Crystal & Space group & Theory & Remark & Result \\
\hline
A15 SiV3 & Pm-3n & MS-PBEl & - & volume of the unit cell (Z = 2) 103.1 Å³ \\
ScTaRu2 & Fm-3m & SevenNet-l3i5 (machine-learned potential) & - & volume of the unit cell 258.6 Å³; number of formula units Z 4 \\
CsNaCdS2 & I-4m2 & r²SCAN+rVV10 & - & volume of the unit cell 272.8 Å³; number of atoms in the cell 10 \\
TaNbW2S8 & P1 & PBE+D3(BJ) & doubtful: it relaxed to a cell whose proportions differ from the given one's by over 8% & cell volume 217.2 Å³; number of formula units Z 1 \\